Simulation summary

| Crystal | Space group | Functional | Offset of the lowest direct bandgap above the fundamental bandgap in one-shot GW before excitonic corrections [eV] |
|---|---|---|---|
| Na3SbO | Cmc2_1, no. 36 | G0W0 from r2SCAN | 0.06 |